Simulation summary

As₂Se₂S (space group P2₁/c) by HSE06+D3 => calculated smallest direct gap 2.10 eV, ρ 4.83 g cm⁻³, energy above the convex hull of competing phases 8 meV/atom